Calculated properties

Crystal & Symmetry & Case & Method & Remark & Result \\
\hline
Ga4TiO8 & C2/m & electrons & r2SCAN+SOC & - & peak τ-scaled power factor σS²/τ at 300 K 11 ×10¹⁰ W/(m K² s); peak τ-scaled power factor σS²/τ at 600 K 17 ×10¹⁰ W/(m K² s); peak τ-scaled power factor σS²/τ at 900 K 19 ×10¹⁰ W/(m K² s) \\
monoclinic SnCdAg$_2$S$_4$ & Pm & - & r2SCAN+rVV10 & without LO-TO splitting & highest optical phonon frequency at Γ 359 cm^-1 \\